Crystal & Symmetry & Theory & Unit-cell volume [Å³] & Number of atoms in the cell \\
\hline
Ge$_3$C & P$\bar{3}$m1, no. 164 & DFT-LDA & 138.1 & 8 \\